Simulation summary

crystal; symmetry; method; max. longitudinal piezo coefficient e [C/m2]; maximum d33 over all directions [pC/N]; largest shear piezoelectric modulus d [pC/N]; magnitude of the hydrostatic piezoelectric coefficient dh [pC/N]; longitudinal piezoelectric g constant maximised over direction [mV m/N]; maximum thickness-mode electromechanical coupling coefficient k_t² [%]
Mg4P6N12Te; I-43m; r2SCAN; 0.40; 2.2; 3.8; 0.0; 31.3; 0.9
half-Heusler ZrCoBi; -; r2SCAN; 0.91; 8.1; 14.1; 0.0; 31.1; 1.6